Calculated properties

We ran r²SCAN+rVV10 on Ra₂NH (space group #164) and found that its minimum Ra–N interatomic distance is 2.81 Å and its minimum Ra–H interatomic distance is 3.02 Å.